Computed values

* Y₂Pd₄InSn in P3̄m1: r2SCAN ħω_p (intraband, unscreened) 4.99 eV, smallest principal Drude plasma energy ħω_p 3.51 eV, energy of the lowest plasmon mode 12.20 eV, LSPR quality factor −ε′/ε″ (λ = 633 nm) 0.75, fraction of incident sunlight absorbed by an opaque specimen 39 %, daylight transmittance of a 10 nm film 53 %
* La₂Ge₂Bi in P4/mbm: r2SCAN+rVV10 ħω_p (intraband, unscreened) 3.44 eV, smallest principal Drude plasma energy ħω_p 2.94 eV, energy of the lowest plasmon mode 14.04 eV, fraction of incident sunlight absorbed by an opaque specimen 44 %, daylight transmittance of a 10 nm film 22 %, hyperbolic bandwidth 0.00 eV
* LaY₂ScIn₄ in R3̄m: r2SCAN ħω_p (intraband, unscreened) 3.61 eV, energy of the lowest plasmon mode 12.26 eV, LSPR quality factor −ε′/ε″ (λ = 633 nm) 0.24, fraction of incident sunlight absorbed by an opaque specimen 40 %, daylight transmittance of a 10 nm film 21 %, hyperbolic bandwidth 0.00 eV
* CrNi₇ in P4/mmm: r2SCAN ħω_p (intraband, unscreened) 4.67 eV, smallest principal Drude plasma energy ħω_p 4.59 eV, LSPR quality factor −ε′/ε″ (λ = 633 nm) 0.52, fraction of incident sunlight absorbed by an opaque specimen 29 %, daylight transmittance of a 10 nm film 14 %, average imaginary part of the interband relative permittivity (800–2500 nm) 53
* AgInSn in Cm: r2SCAN ħω_p (intraband, unscreened) 5.48 eV, smallest principal Drude plasma energy ħω_p 4.27 eV, energy of the lowest plasmon mode 11.62 eV, LSPR quality factor −ε′/ε″ (λ = 633 nm) 0.80, fraction of incident sunlight absorbed by an opaque specimen 25 %, daylight transmittance of a 10 nm film 15 %
* NiAu₂Sn₂ in I4₁/amd: r2SCAN ħω_p (intraband, unscreened) 6.28 eV, smallest principal Drude plasma energy ħω_p 5.16 eV, energy of the lowest plasmon mode 12.58 eV, LSPR quality factor −ε′/ε″ (λ = 633 nm) 0.78, fraction of incident sunlight absorbed by an opaque specimen 28 %, daylight transmittance of a 10 nm film 26 %
* YRh5SnP2 in P4/mmm: r2SCAN ħω_p (intraband, unscreened) 2.04 eV, smallest principal Drude plasma energy ħω_p 1.18 eV, energy of the lowest plasmon mode 20.36 eV, LSPR quality factor −ε′/ε″ (λ = 633 nm) 0.20, fraction of incident sunlight absorbed by an opaque specimen 38 %, daylight transmittance of a 10 nm film 18 %
* Hf3ZrCo2 in Pmc21: r2SCAN ħω_p (intraband, unscreened) 3.00 eV, smallest principal Drude plasma energy ħω_p 2.39 eV, energy of the lowest plasmon mode 17.01 eV, fraction of incident sunlight absorbed by an opaque specimen 46 %, daylight transmittance of a 10 nm film 20 %, hyperbolic bandwidth 0.00 eV
* Tb₂MnGa₆ in Fm3̄m: r2SCAN ħω_p (intraband, unscreened) 4.46 eV, energy of the lowest plasmon mode 14.46 eV, fraction of incident sunlight absorbed by an opaque specimen 44 %, daylight transmittance of a 10 nm film 19 %, average imaginary part of the interband relative permittivity (800–2500 nm) 27
* Ti4CNS2 in P-3m1: r2SCAN ħω_p (intraband, unscreened) 3.75 eV, smallest principal Drude plasma energy ħω_p 3.33 eV, energy of the lowest plasmon mode 21.92 eV, LSPR quality factor −ε′/ε″ (λ = 633 nm) 0.00, fraction of incident sunlight absorbed by an opaque specimen 45 %, daylight transmittance of a 10 nm film 33 %
* Sr₅In₆ in P6̄m2: r2SCAN ħω_p (intraband, unscreened) 2.71 eV, smallest principal Drude plasma energy ħω_p 2.63 eV, energy of the lowest plasmon mode 10.30 eV, LSPR quality factor −ε′/ε″ (λ = 633 nm) 0.31, fraction of incident sunlight absorbed by an opaque specimen 41 %, daylight transmittance of a 10 nm film 30 %
* Ba3Pd2Au3 in Cmcm: r2SCAN ħω_p (intraband, unscreened) 2.45 eV, smallest principal Drude plasma energy ħω_p 1.94 eV, energy of the lowest plasmon mode 8.08 eV, fraction of incident sunlight absorbed by an opaque specimen 54 %, daylight transmittance of a 10 nm film 43 %, hyperbolic bandwidth 0.00 eV
* Mg₂Ir₅ZnP₂ in P4/mbm: r2SCAN ħω_p (intraband, unscreened) 4.05 eV, smallest principal Drude plasma energy ħω_p 2.86 eV, energy of the lowest plasmon mode 20.58 eV, LSPR quality factor −ε′/ε″ (λ = 633 nm) 0.06, fraction of incident sunlight absorbed by an opaque specimen 42 %
* IrPd₂Al₈ in C2/m: r2SCAN ħω_p (intraband, unscreened) 4.57 eV, smallest principal Drude plasma energy ħω_p 3.84 eV, energy of the lowest plasmon mode 17.49 eV, LSPR quality factor −ε′/ε″ (λ = 633 nm) 0.03, fraction of incident sunlight absorbed by an opaque specimen 40 %, daylight transmittance of a 10 nm film 22 %
* ZrPdPtAl in F4̄3m: r2SCAN ħω_p (intraband, unscreened) 4.68 eV, energy of the lowest plasmon mode 15.35 eV, fraction of incident sunlight absorbed by an opaque specimen 45 %, daylight transmittance of a 10 nm film 39 %, average imaginary part of the interband relative permittivity (800–2500 nm) 33
* Mg₂RhAg in P4/mmm: r2SCAN ħω_p (intraband, unscreened) 6.07 eV, smallest principal Drude plasma energy ħω_p 3.74 eV, energy of the lowest plasmon mode 10.59 eV, LSPR quality factor −ε′/ε″ (λ = 633 nm) 0.50, fraction of incident sunlight absorbed by an opaque specimen 33 %, daylight transmittance of a 10 nm film 34 %
* CaLaY₂ in R3m: r2SCAN ħω_p (intraband, unscreened) 1.83 eV, smallest principal Drude plasma energy ħω_p 1.75 eV, energy of the lowest plasmon mode 6.12 eV, LSPR quality factor −ε′/ε″ (λ = 633 nm) 0.28, fraction of incident sunlight absorbed by an opaque specimen 40 %, daylight transmittance of a 10 nm film 27 %
* Ba₂Au₄In₃Sb in P4̄m2: r2SCAN ħω_p (intraband, unscreened) 3.61 eV, smallest principal Drude plasma energy ħω_p 2.12 eV, energy of the lowest plasmon mode 10.08 eV, LSPR quality factor −ε′/ε″ (λ = 633 nm) 0.54, fraction of incident sunlight absorbed by an opaque specimen 36 %, daylight transmittance of a 10 nm film 29 %
* PtZr₆Br₁₅ in Im3̄m: r2SCAN+rVV10 ħω_p (intraband, unscreened) 1.14 eV, energy of the lowest plasmon mode 19.27 eV, fraction of incident sunlight absorbed by an opaque specimen 79 %, daylight transmittance of a 10 nm film 73 %, average imaginary part of the interband relative permittivity (800–2500 nm) 0.61
* Pd₂Pt₂Cu₃ in C2/m: r2SCAN ħω_p (intraband, unscreened) 4.36 eV, smallest principal Drude plasma energy ħω_p 3.89 eV, LSPR quality factor −ε′/ε″ (λ = 633 nm) 0.66, fraction of incident sunlight absorbed by an opaque specimen 29 %, daylight transmittance of a 10 nm film 23 %, hyperbolic bandwidth 0.00 eV
* Ba₃SrAl₈ in R3m: r2SCAN ħω_p (intraband, unscreened) 4.63 eV, smallest principal Drude plasma energy ħω_p 4.56 eV, energy of the lowest plasmon mode 11.40 eV, LSPR quality factor −ε′/ε″ (λ = 633 nm) 0.49, fraction of incident sunlight absorbed by an opaque specimen 36 %, daylight transmittance of a 10 nm film 25 %
* PdRhO₂ delafossite: r2SCAN ħω_p (intraband, unscreened) 3.38 eV, smallest principal Drude plasma energy ħω_p 0.24 eV, energy of the lowest plasmon mode 8.92 eV, onset of interband transitions 0.75 eV, fraction of incident sunlight absorbed by an opaque specimen 58 %, daylight transmittance of a 10 nm film 42 %
* ErSi2 in I41/amd: r2SCAN ħω_p (intraband, unscreened) 5.31 eV, smallest principal Drude plasma energy ħω_p 4.49 eV, energy of the lowest plasmon mode 16.13 eV, LSPR quality factor −ε′/ε″ (λ = 633 nm) 0.37, fraction of incident sunlight absorbed by an opaque specimen 34 %, daylight transmittance of a 10 nm film 19 %
* HfFe₃B₂ in P6/mmm: r2SCAN ħω_p (intraband, unscreened) 5.06 eV, smallest principal Drude plasma energy ħω_p 3.85 eV, energy of the lowest plasmon mode 20.95 eV, LSPR quality factor −ε′/ε″ (λ = 633 nm) 0.02, fraction of incident sunlight absorbed by an opaque specimen 40 %, daylight transmittance of a 10 nm film 22 %